| Compound | Space group | Case | Method | Remark | Result |
|---|---|---|---|---|---|
| crystalline Hf3AlN4 on an amorphous ZrO2 substrate, interfacial oxygen 4.5 nm⁻² | - | - | r2SCAN with HSE06 band edges | a learned potential made the glass; doubtful | hole barrier 4.195 eV |
| cubic Ga5O12Sc3 | No. 230 | - | hybrid DFT (HSE06) | without LO-TO splitting | highest zone-center phonon 804 cm-1 |
| tetragonal Li3O4U | No. 139 | - | r2SCAN+SOC | - | largest spin moment on one atom 1.058 μB; largest orbital moment on one atom, in size 0.491 μB |
| rhombohedral O2SrZn | No. 166 | - | DFT-PBEsol | - | electron effective mass 0.27 m_e |
| wurtz-stannite CdLi2S4Sn | - | - | hybrid DFT (HSE06) | - | electronic permittivity 4.42; refractive index 2.10; birefringence 0.090; reflectance below the gap 0.126; electronic polarisability 23.2 Å³ per formula unit |
| hexagonal InN2Ti3 | No. 194 | - | DFT-PBEsol | - | lowest optical phonon at the zone centre (negative if imaginary) 62.18 cm⁻¹; resistivity from phonons at 300 K (in the basal plane) 63.51 μΩ cm; resistivity from phonons at 300 K (along c) 64.42 μΩ cm; electron-phonon coupling constant λ 0.545; electrons' mean free path at 300 K 3.118 nm |
| Co2PdGa3 | P4/mmm | - | DFT (r2SCAN) | - | bulk modulus 174 GPa |
| rhombohedral BiKS2 | No. 160 | 3 GPa | DFT-PBEsol | - | lowest optical phonon at the zone centre (negative if imaginary) 81.60 cm⁻¹; mean electronic relative permittivity 7.823; long-wavelength refractive index (mean over directions) 2.797; birefringence (extraordinary less ordinary index) -0.772 |